Simulation summary

| crystal | space group | functional | result |
|---|---|---|---|
| indium arsenide | Pa-3 | PBE | unit cell volume 428.9 Å³; number of formula units Z 8 |
| Cd6GeTe8 | P-42m | r2SCAN+rVV10 | unit cell volume 515.9 Å³; number of formula units Z 1 |
| Na2LiInCl6 | R3 | PBEsol | unit cell volume (hexagonal axes) 755.3 Å³; number of atoms in the cell 30 |
| BaSrZn2O4 | Pmn21 | LDA | unit cell volume (16 atoms) 222.4 Å³ |
| ZnY3N | Pmmm | HSE12s | unit cell volume (5 atoms) 110.1 Å³ |
| GaAl3Sb4 | Pm | PBEsol | unit cell volume 233.0 Å³; number of atoms in the cell 8; volume per atom 29.13 Å³ |
| Tm3CuO6 | P-1 | r²SCAN | unit cell volume (Z = 1) 122.2 Å³ |
| LaBiFe2O6 | Imm2 | r2SCAN+U | unit cell volume 243.0 Å³; number of formula units Z 2; volume per atom 12.15 Å³ |
| Sr2H4SeS3 | Cm | LDA | unit cell volume (20 atoms) 406.6 Å³; volume per atom 20.33 Å³ |
| Zr4Ag3 | I4/mmm | EAM (force field) | unit cell volume (Z = 2) 291.2 Å³ |
| Zn4BeTe5 | I-4 | r2SCAN+rVV10 | unit cell volume (20 atoms) 537.2 Å³; volume per atom 26.86 Å³ |
| MoP | P-6m2 | r2SCAN+D3(BJ)-ATM | unit cell volume 28.56 Å³; number of atoms in the cell 2 |
| ZrNbSiGe | Pmmm | PBEsol | unit cell volume (Z = 2) 135.6 Å³ |
| Ga2ScIn3N6 | P1 | r²SCAN | unit cell volume (Z = 1) 167.4 Å³; volume per atom 13.95 Å³ |
| tetragonal sodium borohydride | P42/nmc | PBE | unit cell volume 112.0 Å³; number of atoms in the cell 12; volume per atom 9.330 Å³ |
| Ga2AlSb2As | Imm2 | PBEsol | unit cell volume 318.7 Å³; number of atoms in the cell 12 |
| EuMgAlO4 | R3m | r²SCAN | unit cell volume (hexagonal axes, Z = 3) 256.4 Å³ |
| MgMo3S4 | P-1 | r2SCAN+rVV10 | unit cell volume (Z = 2) 280.2 Å³; volume per atom 17.51 Å³ |
| SnGe3 | P2/m | r²SCAN | unit cell volume 207.1 Å³; number of formula units Z 2 |
| NbRu2Cu | P4/mmm | HISS | unit cell volume 54.90 Å³; number of formula units Z 1 |
| MgZn2CdS3Se | Cm | r²SCAN | unit cell volume 359.2 Å³; number of formula units Z 2 |
| fcc copper | - | LDA | unit cell volume (4 atoms) 43.51 Å³; volume per atom 10.88 Å³ |
| CsKH2Br4 | I422 | vdW-DF3-opt2 | unit cell volume 487.1 Å³; number of formula units Z 2; volume per atom 30.44 Å³ |
| Co2RhNi3Sc6 | Immm | r²SCAN | unit cell volume (Z = 2) 372.8 Å³ |
| CaCu2O2 | I41/amd | PBE | unit cell volume (Z = 4) 272.9 Å³ |
| indium oxide | P-3m1 | MACE-MPA-0 (machine-learned potential) | unit cell volume 64.95 Å³; number of formula units Z 1 |
| Lu6N5 | C2/m | r²SCAN | unit cell volume (22 atoms) 321.4 Å³; volume per atom 14.61 Å³ |
| LiTmTe2 | I-42d | r2SCAN+rVV10 | unit cell volume (16 atoms) 569.8 Å³; volume per atom 35.61 Å³ |
| Sm2Fe2O3Se2 | I4/mmm | PBEsol | unit cell volume 276.1 Å³; number of formula units Z 2 |
| Ru11ReO48 | P1 | r2SCAN+rVV10 | unit cell volume 864.0 Å³; number of formula units Z 1 |
| L12 TiNi3 | Pm-3m | HSE06 | unit cell volume 45.11 Å³; number of atoms in the cell 4; volume per atom 11.28 Å³ |
| Mg2Pb3GeSn2Te8 | C2/m | PBEsol | unit cell volume 959.7 Å³; number of atoms in the cell 32 |